According to r²SCAN+rVV10, Mg2ZnBi2 (Ibam) has a colour CIELAB (L*) of 79, a colour CIELAB (a*) of 0.00, a colour CIELAB (b*) of -8 and a colour CIELAB (C*) of 8.